r2SCAN+rVV10 predicts that Al1 Bi2 Li1 Rb2 in #72 has a convex hull distance ΔE_hull of 0.0 meV atom⁻¹, an atomization energy per atom of 2.55 eV/atom, a mass density of 5.14 g/cm^3 and a heat of formation with spin-orbit effects included of -0.505 eV/atom. r2SCAN+U predicts that Fe2 O9 Te3 in #62 has a convex hull distance ΔE_hull of 5 meV atom⁻¹, a mass density of 5.27 g/cm^3 and a heat of formation with spin-orbit effects included of -1.336 eV/atom. r2SCAN+rVV10 gives Br1 Cu1 Hg1 Se1 in #51 a convex hull distance ΔE_hull of 23 meV atom⁻¹, an atomization energy per atom of 2.60 eV/atom, a mass density of 6.92 g/cm^3 and a heat of formation with spin-orbit effects included of -0.333 eV/atom. When Br1 Cu1 Hg1 Se1 (orthorhombic) is measured, the density is 6.9 g/cm³ (X-ray density from lattice parameters, X-ray diffraction). DFT (r2SCAN) gives Au1 S3 Ta1 in #62 a convex hull distance ΔE_hull of 84 meV atom⁻¹, an atomization energy per atom of 4.74 eV/atom, a mass density of 7.20 g/cm^3 and a heat of formation with spin-orbit effects included of -0.687 eV/atom. r2SCAN+U predicts that christelite (Cu2Zn3(SO4)2(OH)6·4H2O) has a convex hull distance ΔE_hull of 0.0 meV atom⁻¹ and a mass density of 3.21 g/cm^3. r2SCAN+rVV10 gives Bi1 Cs4 Pr3 S8 in #166 (remark: 4f levels left out) a convex hull distance ΔE_hull of 1 meV atom⁻¹, a mass density of 4.74 g/cm^3 and a heat of formation with spin-orbit effects included of -1.803 eV/atom. r2SCAN+U+rVV10 gives Ag2 Cl4 Mn1 in #121 a convex hull distance ΔE_hull of 96 meV atom⁻¹ and a mass density of 3.83 g/cm^3. r2SCAN+rVV10 gives Br4 I1 Rb1 in #15 a convex hull distance ΔE_hull of 0.0 meV atom⁻¹, an atomization energy per atom of 2.11 eV/atom, a mass density of 4.16 g/cm^3 and a heat of formation with spin-orbit effects included of -0.742 eV/atom.